Calculated properties

According to r2SCAN+rVV10, triclinic C16H10CuF6N2O2 (P-1) has a H–C nearest-neighbor distance of 1.08 angstrom, a C–O nearest-neighbor distance of 1.29 angstrom, a C–F nearest-neighbor distance of 1.34 angstrom, a N–C nearest-neighbor distance of 1.34 angstrom and a Cu–O nearest-neighbor distance of 1.91 angstrom.
At the r2SCAN+rVV10 level, monoclinic Ba2SiSe3S (P21/m) shows a shear elastic modulus of 14 GPa and a Young's modulus of 37 GPa.
At the r2SCAN+D3(BJ) level, rhombohedral ordered ZnSi0.5Ge0.5Se3 (R3) (+1.5% uniaxial strain along [0001]) shows a frequency of the lowest Γ-point optical mode (negative values denote imaginary frequencies) of 63.70 cm⁻¹.
At the r2SCAN level, CoNiIr2 (Cm) shows a Co–Ir nearest-neighbor distance of 2.55 angstrom and a Ni–Ir nearest-neighbor distance of 2.55 angstrom.
At the r2SCAN level, orthorhombic LiZnPO4·H2O (Pna21) (remark: signs depend on the cell's orientation) shows a Pockels tensor component r42 of 0.73 pm/V, a Pockels tensor component r23 of 0.68 pm/V, a Pockels tensor component r13 of 0.65 pm/V, a Pockels tensor component r33 of -0.57 pm/V and a Pockels tensor component r51 of 0.50 pm/V.
According to r2SCAN, orthorhombic BaNi2In5 (Immm) has a stiffness coefficient c11 of 110 GPa, a stiffness coefficient c12 of 45.1 GPa, a stiffness coefficient c13 of 28.9 GPa, a stiffness coefficient c22 of 122 GPa, a stiffness coefficient c23 of 47.9 GPa and a stiffness coefficient c33 of 90.3 GPa.
According to r2SCAN+U, monoclinic Sr2CrMoO6 (C2/m) has an electron effective mass at 10° from the normal to the bc plane of 2.8 m_e, an electron effective mass in a direction tilted 10 degrees from the c axis of 3.6 m_e and an electron mass parallel to the b-axis of 3.8 m_e.
According to PET-OMAD-S (machine-learned potential), Ba2Ag (P-3m1) has a ΔHf of -0.04 eV per atom.
According to r2SCAN, the 121Sb Mössbauer spectrum of monoclinic Fr2SbF8 (C2/m) has a Sb isomer shift δ (vs. InSb) of 9.98 mm/s, an electric quadrupole interaction parameter eQV_zz for antimony of 1.38 mm/s, a Vzz(Sb) of -3.14 ×10²¹ V/m² and a ηQ(Sb) of 0.26.
At the r2SCAN+rVV10 level, trirutile nickel tantalate shows a ΔHf of -2.74 eV per atom.
At the r2SCAN level, trigonal ordered Cd0.2Zn0.8S (P3m1) shows a net magnetization of 0.00 μB/atom.
According to r2SCAN+U, trigonal CsGaVF6 (P312) has a convex hull distance ΔE_hull of 32 meV/atom and a ρ of 3.75 g/cm3.